DFT results

| compound | space group | system | theory | remark | result |
|---|---|---|---|---|---|
| monoclinic Ba2LaAl2As4 | No. 12 | - | r2SCAN+rVV10 | - | As 4s orbital occupancy per atom 1.6; normalized first moment of the occupied As 4s projected density of states about E_F -11.49 eV; As 4p orbital occupancy per atom 4.2; normalized first moment of the occupied As 4p projected density of states about E_F -3.51 eV |
| monoclinic CsAg3S2 | No. 12 | holes | r2SCAN with spin–orbit coupling | The undoped crystal's own electrons and holes change the coefficient by 10 μV/K or more up to 10¹⁸ per cm³ at 600 K and up to 10¹⁹ at 900 K, and the second set's often at heavier doping and lower temperature too. Those values, of which some even have their sign reversed, hang on the gap, and on giving electrons and holes the same relaxation time. r2SCAN usually makes a gap too narrow. HSE06 gives these bands a gap of 1.31 eV | S (600 K, doping 1e+18 cm⁻³) 660 μV/K; S (600 K, doping 1e+19 cm⁻³) 474 μV/K; S (600 K, doping 1e+20 cm⁻³) 278 μV/K; S (600 K, doping 1e+21 cm⁻³) 99 μV/K |
| monoclinic AgAsO4 | No. 15 | - | r²SCAN | - | K/G 1.63; longitudinal sound velocity 3.36 km s⁻¹; transverse speed of sound 1.95 km s⁻¹; mean sound speed 2.16 km s⁻¹; Debye temperature 261 K; minimum lattice thermal conductivity 0.66 W/(m K) |
| monoclinic Tl2TbDySe4 | No. 10 | - | HSE | 4f levels left out | calculated VBM–CBM gap 1.72 eV |